First-principles data

Calculations on half-Heusler MgAgAs with DFT (r2SCAN) yield a density of states at the Fermi level of 0.002 per eV per atom.
Calculations on Ti2MoNi [P4/mmm] with DFT (r2SCAN) yield a density of states at the Fermi level of 0.65 per eV per atom.
Calculations on tetragonal Ti3Cu [P4/mmm, No. 123] with DFT (r2SCAN) yield a density of states at the Fermi level of 0.72 per eV per atom.
Calculations on SrY4S5 [C2/m] with DFT (r2SCAN) yield a density of states at the Fermi level of 0.38 per eV per atom.
Calculations on monoclinic Ta2PtSe6 [C2/m, No. 12] with r2SCAN+rVV10 yield a density of states at the Fermi level of 0.15 per eV per atom.
With DFT (r2SCAN), we obtain for hexagonal Y8Co [P-62m, No. 189] a density of states at the Fermi level of 0.68 per eV per atom.
With DFT (r2SCAN), we obtain for CrMnRh4Ga2 [P4/mmm] a density of states at the Fermi level of 0.38 per eV per atom.
With r2SCAN+U, we obtain for triclinic Mn8O13F3 [P1, No. 1] a density of states at the Fermi level of 0.042 per eV per atom.
With DFT (r2SCAN), we obtain for BaIn2Si2 [Cmcm] a density of states at the Fermi level of 0.19 per eV per atom.
Calculations on tetragonal La4CeN5 [I4, No. 79] with DFT (r2SCAN) yield a density of states at the Fermi level of 0.32 per eV per atom.
Calculations on Ca2Pt3InGe4 [P-4m2] with DFT (r2SCAN) yield a density of states at the Fermi level of 0.38 per eV per atom.
Calculations on LiNb4O6 [Pmmm] with DFT (r2SCAN) yield a density of states at the Fermi level of 0.25 per eV per atom.
With DFT (r2SCAN), we obtain for rhombohedral Li4Ga [R-3m, No. 166] a density of states at the Fermi level of 0.31 per eV per atom.
With r2SCAN+rVV10, we obtain for rhombohedral Ge3As2Te6 [R3m, No. 160] a density of states at the Fermi level of 0.077 per eV per atom.
With DFT (r2SCAN), we obtain for YIrZn11 [C2/m] a density of states at the Fermi level of 0.32 per eV per atom.
With DFT (r2SCAN), we obtain for monoclinic Sc8Ga2Si [C2/m, No. 12] a density of states at the Fermi level of 0.65 per eV per atom.